Simulation summary

BiRh2La2 [P4/mbm] by r²SCAN -> energy above the ground-state hull 135 meV/atom, cohesive energy of the solid 5.03 eV atom⁻¹, total DOS at the Fermi energy 0.55 per eV per atom, bare electronic specific heat coefficient γ 6.50 mJ/(mol K²), mass density 9.62 g/cc, formation energy with SOC -0.812 eV atom⁻¹
Mo2CrTe2Se4 [Pc] by r²SCAN+rVV10 -> energy above the ground-state hull 78 meV/atom, cohesive energy of the solid 4.06 eV atom⁻¹, total DOS at the Fermi energy 0.06 per eV per atom, bare electronic specific heat coefficient γ 1.26 mJ/(mol K²), mass density 6.76 g/cc, formation energy with SOC -0.548 eV atom⁻¹
Pd2Au6Al [C2/m] by r²SCAN -> energy above the ground-state hull 49 meV/atom, cohesive energy of the solid 3.83 eV atom⁻¹, total DOS at the Fermi energy 0.31 per eV per atom, bare electronic specific heat coefficient γ 6.48 mJ/(mol K²), mass density 15.86 g/cc, formation energy with SOC -0.235 eV atom⁻¹
FrLiAmO3 [Cmcm] by r²SCAN -> energy above the ground-state hull 0.0 meV/atom, total DOS at the Fermi energy 0.26 per eV per atom, bare electronic specific heat coefficient γ 3.66 mJ/(mol K²), mass density 8.15 g/cc, formation energy with SOC -2.449 eV atom⁻¹
Zn9Pt2Y3 [Immm] by r²SCAN -> energy above the ground-state hull 39 meV/atom, cohesive energy of the solid 3.22 eV atom⁻¹, total DOS at the Fermi energy 0.41 per eV per atom, bare electronic specific heat coefficient γ 13.4 mJ/(mol K²), mass density 8.52 g/cc, formation energy with SOC -0.575 eV atom⁻¹
Pu2C3-type Gd2C3 by r²SCAN -> energy above the ground-state hull 23 meV/atom, cohesive energy of the solid 6.52 eV atom⁻¹, total DOS at the Fermi energy 0.13 per eV per atom, bare electronic specific heat coefficient γ 1.50 mJ/(mol K²), mass density 8.02 g/cc [expt.: density = 8.024 g/cm³ (X-ray)]
Cr5Te6 [P-31c] by r²SCAN -> energy above the ground-state hull 3 meV/atom, cohesive energy of the solid 3.26 eV atom⁻¹, total DOS at the Fermi energy 0.39 per eV per atom, bare electronic specific heat coefficient γ 10.0 mJ/(mol K²), mass density 6.28 g/cc, formation energy with SOC -0.430 eV atom⁻¹
Pd3RhCa2Ge4 [P-4m2] by r²SCAN -> energy above the ground-state hull 40 meV/atom, cohesive energy of the solid 4.47 eV atom⁻¹, total DOS at the Fermi energy 0.42 per eV per atom, bare electronic specific heat coefficient γ 10.0 mJ/(mol K²), mass density 7.16 g/cc
Al12Ir7Ca2 [P-6] by r²SCAN -> energy above the ground-state hull 56 meV/atom, cohesive energy of the solid 5.47 eV atom⁻¹, total DOS at the Fermi energy 0.33 per eV per atom, bare electronic specific heat coefficient γ 16.2 mJ/(mol K²), mass density 8.50 g/cc, formation energy with SOC -0.829 eV atom⁻¹
Zr4C2SbTe [P-6m2] by r²SCAN -> energy above the ground-state hull 12 meV/atom, cohesive energy of the solid 6.32 eV atom⁻¹, total DOS at the Fermi energy 0.38 per eV per atom, bare electronic specific heat coefficient γ 7.20 mJ/(mol K²), mass density 7.30 g/cc, formation energy with SOC -0.970 eV atom⁻¹
Sr5Ni2Zn5 [C2/m] by r²SCAN -> energy above the ground-state hull 67 meV/atom, cohesive energy of the solid 2.27 eV atom⁻¹, total DOS at the Fermi energy 0.69 per eV per atom, bare electronic specific heat coefficient γ 19.4 mJ/(mol K²), mass density 4.57 g/cc
In2AuMg3La3 [P-62m] by r²SCAN -> energy above the ground-state hull 12 meV/atom, cohesive energy of the solid 3.38 eV atom⁻¹, total DOS at the Fermi energy 0.93 per eV per atom, bare electronic specific heat coefficient γ 19.62 mJ/(mol K²), mass density 6.11 g/cc, formation energy with SOC -0.596 eV atom⁻¹
Rh3Mg2P [R-3m] by r²SCAN -> energy above the ground-state hull 47 meV/atom, cohesive energy of the solid 4.51 eV atom⁻¹, total DOS at the Fermi energy 0.52 per eV per atom, bare electronic specific heat coefficient γ 7.38 mJ/(mol K²), mass density 7.19 g/cc
SnNi [Pbam] by r²SCAN -> energy above the ground-state hull 18 meV/atom, cohesive energy of the solid 4.15 eV atom⁻¹, total DOS at the Fermi energy 0.33 per eV per atom, bare electronic specific heat coefficient γ 1.58 mJ/(mol K²), mass density 9.01 g/cc, formation energy with SOC -0.189 eV atom⁻¹ [expt.: SnNi (phase not stated): formation enthalpy = -62.7 kJ/mol (298 K)]
Np2RhKS4 [Cmcm] by r²SCAN -> energy above the ground-state hull 73 meV/atom, cohesive energy of the solid 5.03 eV atom⁻¹, total DOS at the Fermi energy 0.29 per eV per atom, bare electronic specific heat coefficient γ 5.52 mJ/(mol K²), mass density 6.59 g/cc, formation energy with SOC -1.640 eV atom⁻¹
Al5Mn2 [C2/m] by r²SCAN -> energy above the ground-state hull 38 meV/atom, cohesive energy of the solid 3.69 eV atom⁻¹, total DOS at the Fermi energy 0.38 per eV per atom, bare electronic specific heat coefficient γ 6.23 mJ/(mol K²), mass density 3.99 g/cc
TiZrCS [P63mc] by r²SCAN -> energy above the ground-state hull 33 meV/atom, cohesive energy of the solid 6.69 eV atom⁻¹, total DOS at the Fermi energy 0.22 per eV per atom, bare electronic specific heat coefficient γ 2.08 mJ/(mol K²), mass density 5.43 g/cc
HfMgSc6 [P4/mmm] by r²SCAN -> energy above the ground-state hull 75 meV/atom, cohesive energy of the solid 3.97 eV atom⁻¹, total DOS at the Fermi energy 1.01 per eV per atom, bare electronic specific heat coefficient γ 19.12 mJ/(mol K²), mass density 4.05 g/cc, formation energy with SOC 0.062 eV atom⁻¹
IrRu4Sc5 [P4/mmm] by r²SCAN -> energy above the ground-state hull 10 meV/atom, cohesive energy of the solid 5.93 eV atom⁻¹, total DOS at the Fermi energy 0.59 per eV per atom, bare electronic specific heat coefficient γ 14.0 mJ/(mol K²), mass density 8.36 g/cc, formation energy with SOC -0.679 eV atom⁻¹
YLaC [P3m1] by r²SCAN+rVV10 -> energy above the ground-state hull 46 meV/atom, cohesive energy of the solid 5.71 eV atom⁻¹, total DOS at the Fermi energy 0.69 per eV per atom, bare electronic specific heat coefficient γ 4.86 mJ/(mol K²), mass density 5.25 g/cc
Bi6In12Mg [R-3m] by r²SCAN+rVV10 -> energy above the ground-state hull 93 meV/atom, cohesive energy of the solid 2.53 eV atom⁻¹, total DOS at the Fermi energy 0.53 per eV per atom, bare electronic specific heat coefficient γ 23.6 mJ/(mol K²), mass density 8.16 g/cc, formation energy with SOC 0.041 eV atom⁻¹
Ga2Au3Cu4 [C2/m] by r²SCAN -> energy above the ground-state hull 55 meV/atom, cohesive energy of the solid 3.57 eV atom⁻¹, total DOS at the Fermi energy 0.26 per eV per atom, bare electronic specific heat coefficient γ 5.58 mJ/(mol K²), mass density 12.68 g/cc, formation energy with SOC -0.073 eV atom⁻¹
Ga2ZrGe [I4/mmm] by r²SCAN -> energy above the ground-state hull 94 meV/atom, cohesive energy of the solid 4.22 eV atom⁻¹, total DOS at the Fermi energy 0.53 per eV per atom, bare electronic specific heat coefficient γ 5.00 mJ/(mol K²), mass density 7.26 g/cc
NiBa2O4 [I4/mmm] by r²SCAN -> energy above the ground-state hull 100 meV/atom, cohesive energy of the solid 4.96 eV atom⁻¹, total DOS at the Fermi energy 0.65 per eV per atom, bare electronic specific heat coefficient γ 10.71 mJ/(mol K²), mass density 6.48 g/cc